Calculated properties

compound & space group & system & theory & result \\
\hline
Li$_{2}$In$_{2}$SiS$_{6}$ & Cc & electron carriers & HSE06 + spin-orbit coupling & Seebeck coefficient at 900 K (doping 1e+18 per cm³) -524 μV/K; Seebeck coefficient at 900 K (doping 1e+19 per cm³) -328 μV/K; Seebeck coefficient at 900 K (doping 1e+20 per cm³) -149 μV/K \\
YAlS3 & Pnma & electrons & r2SCAN + spin-orbit coupling & Seebeck coefficient at 900 K (doping 1e+18 per cm³) -750 μV/K; Seebeck coefficient at 900 K (doping 1e+19 per cm³) -552 μV/K; Seebeck coefficient at 900 K (doping 1e+20 per cm³) -355 μV/K; Seebeck coefficient at 900 K (doping 1e+21 per cm³) -165 μV/K \\